Simulation summary

| Formula | Space group | Method | Result | experimental value |
|---|---|---|---|---|
| TiNb7 | I4/mmm | r²SCAN | E_hull 21 meV per atom; atomisation energy per atom 6.19 eV atom⁻¹; density of states at the Fermi energy 1.59 per eV per atom; bare Sommerfeld coefficient 30.00 mJ/(mol K²); ρ 8.09 g/cc | Nb0.875Ti0.125 (alloy, Im-3m): Sommerfeld coefficient = 8.9 mJ/(mol K²) |
| Co3GaGe2 | P6/mmm | r²SCAN | E_hull 10 meV per atom; atomisation energy per atom 4.25 eV atom⁻¹; density of states at the Fermi energy 0.34 per eV per atom; bare Sommerfeld coefficient 4.86 mJ/(mol K²); ρ 7.90 g/cc | - |
| K₂Na₂AcO₄ (potassium sodium actinium oxide) | C2/m | r²SCAN | E_hull 71 meV per atom; atomisation energy per atom 3.96 eV atom⁻¹; density of states at the Fermi energy 0.60 per eV per atom; bare Sommerfeld coefficient 12.78 mJ/(mol K²); ρ 3.92 g/cc; formation energy with SOC -1.892 eV atom⁻¹ | - |
| La8Sn2Si | C2/m | r²SCAN | E_hull 76 meV per atom; atomisation energy per atom 4.39 eV atom⁻¹; density of states at the Fermi energy 1.03 per eV per atom; bare Sommerfeld coefficient 26.8 mJ/(mol K²); ρ 6.46 g/cc; formation energy with SOC -0.518 eV atom⁻¹ | - |
| Cu₂Rb₃Br₅Cl₂ | I4/mmm | r²SCAN+rVV10 | E_hull 33 meV per atom; atomisation energy per atom 3.04 eV atom⁻¹; density of states at the Fermi energy 0.21 per eV per atom; bare Sommerfeld coefficient 6.0 mJ/(mol K²); ρ 4.19 g/cc | - |
| Ti₃Fe intermetallic | Cmcm | r²SCAN | E_hull 98 meV per atom; atomisation energy per atom 4.70 eV atom⁻¹; density of states at the Fermi energy 1.12 per eV per atom; bare Sommerfeld coefficient 10.56 mJ/(mol K²); ρ 5.30 g/cc | - |
| Pt7Ag4 | Cm | r²SCAN | E_hull 44 meV per atom; atomisation energy per atom 4.67 eV atom⁻¹; density of states at the Fermi energy 0.86 per eV per atom; bare Sommerfeld coefficient 22.3 mJ/(mol K²); ρ 17.09 g/cc; formation energy with SOC -0.005 eV atom⁻¹ | - |
| MgRh₆Sb₄ (magnesium rhodium antimonide) | P6̄m2 | r²SCAN | E_hull 69 meV per atom; atomisation energy per atom 4.50 eV atom⁻¹; density of states at the Fermi energy 0.48 per eV per atom; bare Sommerfeld coefficient 12.5 mJ/(mol K²); ρ 9.60 g/cc; formation energy with SOC -0.445 eV atom⁻¹ | - |